Computed values

compound, symmetry, method, result
MoSb2O6, P-1, DFT-r2SCAN, conventional cell volume 516.2 Å³; number of atoms in the cell 36
YAuSnS3, Cmcm, PET-OMat-S (machine-learned potential), conventional cell volume 600.0 Å³; number of formula units Z 4
Sc8RhAg2, C2/m, DFT-r2SCAN, conventional cell volume 473.2 Å³; number of atoms in the cell 22
Rh4SbTe3, P63/mmc, DFT-r2SCAN, conventional cell volume (Z = 2) 316.2 Å³
La3CuO, Cmcm, DFT-r2SCAN, conventional cell volume (20 atoms) 487.2 Å³
SiW, P4/nmm, DFT (LDA), conventional cell volume 54.68 Å³; number of atoms in the cell 4
Mg6ZnCd3O10, Pm, SevenNet-0 (machine-learned potential), conventional cell volume 218.3 Å³; number of atoms in the cell 20
Rb5CuBiAs, R3m, DFT-HSE06, "conventional cell volume (hexagonal axes, 24 atoms) 941.1 Å³"